Calculated properties

[LDA] Zr₆RuTe₂ (space group P-62m, #189): unit cell volume = 186.5 Å³, number of atoms in the cell = 9
[MACE-MPA-0 (machine-learned potential)] CdTaNbO6 (space group Cm): unit cell volume = 250.8 Å³, number of formula units Z = 2
[r²SCAN] Bi₅Nb₂O₁₂ (space group C2/m, #12): unit cell volume (38 atoms) = 568.1 Å³
[PET-MAD-S 1.6 (machine-learned potential)] LaTa2SiGeC (space group P4mm): volume of the unit cell = 106.0 Å³, number of atoms in the cell = 6
[PET-OMat-S (machine-learned potential)] Sr₃Hf₂Se₇ (space group I4/mmm, #139): volume of the unit cell = 696.1 Å³, number of formula units Z = 2, volume per atom = 29.00 Å³
[r²SCAN] MgTiOsIr (space group F-43m): unit cell volume = 233.9 Å³, number of formula units Z = 4, volume per atom = 14.62 Å³
[r²SCAN] Zr2BeBN (space group R3m): unit cell volume (hexagonal axes, Z = 3) = 175.8 Å³, volume per atom = 11.72 Å³
[vdW-DF-cx] SrGa₃ (space group R-3m, #166): unit cell volume (hexagonal axes, Z = 3) = 283.8 Å³
[PET-OMAD-S+D3(BJ) (machine-learned potential)] InAl₃Te₂S₂ (space group Cm, #8): unit cell volume = 397.2 Å³, number of formula units Z = 2
[r²SCAN] rocksaline MgWN₂: unit cell volume = 77.63 Å³, number of atoms in the cell = 8
[vdW-DF2] CsZnP (space group P-6m2, #187): unit-cell volume = 91.86 Å³, number of atoms in the cell = 3
[HSE] TaHfC₂ (space group R3m, #160): unit cell volume (hexagonal axes) = 143.7 Å³, number of formula units Z = 3
[PET-MAD-S 1.6 (machine-learned potential)] Sc2BiSe (space group R-3m): unit-cell volume (hexagonal axes) = 281.7 Å³, number of atoms in the cell = 12, volume per atom = 23.47 Å³
[GGA-PBEsol] cubic perovskite CsCaF3 (space group Pm-3m): unit cell volume (5 atoms) = 90.91 Å³
[SevenNet-0 (machine-learned potential)] IrPtO₄ (space group Cmmm, #65): unit cell volume (12 atoms) = 134.1 Å³
[r²SCAN] half-Heusler TiRhSb (space group F-43m, #216): volume of the conventional unit cell (12 atoms) = 227.8 Å³
[r2SCAN+rVV10] CsNa₂Pu₂Br₇ (space group I4/mmm, #139): unit-cell volume = 820.1 Å³, number of formula units Z = 2, volume per atom = 34.17 Å³
[r²SCAN] Mg₂MnPBr₃ (space group Pmm2, #25): conventional cell volume (Z = 2) = 392.3 Å³
[r²SCAN] Rb₂LiPF₆ (space group Fm-3m, #225): unit cell volume (40 atoms) = 564.2 Å³
[PET-OMAD-S (machine-learned potential)] rock-salt RbBr (space group Fm-3m): conventional cell volume = 320.6 Å³, number of atoms in the cell = 8, volume per atom = 40.08 Å³
[MS2] YB6 (space group Pm-3m): cell volume V = 67.97 Å³, number of formula units Z = 1
[SCAN] YPb₃ (space group Pm-3m, #221): cell volume V (Z = 1) = 112.3 Å³
[r²SCAN] In3GaP4 (space group I-42m): cell volume V = 388.0 Å³, number of formula units Z = 2, volume per atom = 24.25 Å³
[r²SCAN] Cd₄SeS₃ (space group Amm2, #38): volume of the conventional unit cell = 440.5 Å³, number of formula units Z = 2